r²SCAN+rVV10 run on Pca2₁ HfO₂(110)/Fm3̄m Ag(110) (remark: this method missed its lab check) finished: static permittivity of the film along the normal = 20.9
r²SCAN+rVV10 run on P6₃/m Si₃N₄(0001)/Fm3̄m CoSi₂(111) (remark: this method missed its lab check) finished: static permittivity of the film along the normal = 7.78
r²SCAN+rVV10 run on R3̄c LaAlO₃(011̄2)/Fm3̄m Rh(100) (remark: this method missed its lab check) finished: static permittivity of the film along the normal = 26.2